1. LaPd (Cmcm): r2SCAN unit cell volume 204.8 Å³, number of formula units Z 4, volume per atom 25.60 Å³
2. Nb2OsNiSn2 (I-42d): r2SCAN+rVV10 unit cell volume (Z = 4) 450.8 Å³
3. Sr2TiZrO6 (P4/mmm): PBE unit cell volume (10 atoms) 134.2 Å³
4. carbon diselenide (R-3c): rev-vdW-DF2 unit cell volume (hexagonal axes) 2078 Å³, number of formula units Z 24, volume per atom 28.86 Å³